Computed values

monoclinic Ag$_3$O(SO$_4$) (space group Cc); r²SCAN; cell volume V: 524.5 Å³; number of formula units Z: 4
tetragonal SrIn$_4$Sn$_4$ (space group P4$_2$/nmc); r²SCAN; cell volume V: 535.0 Å³; number of formula units Z: 2; volume per atom: 29.72 Å³